{"compound": "Rb₄Au₃Cl", "space_group": "Im3̄m, cubic", "system": "carriers: holes", "method": "a thermal average over PBEsol's bands (fitted to HSE06's)", "HSE06 hole conductivity mass m*_cond [m0]": 0.232}
{"compound": "TlYS₂", "space_group": "R3̄m, rhombohedral", "system": "carriers: both", "method": "a thermal average over PBEsol's bands (fitted to HSE06's)", "HSE06 hole conductivity mass m*_cond [m0]": 0.344}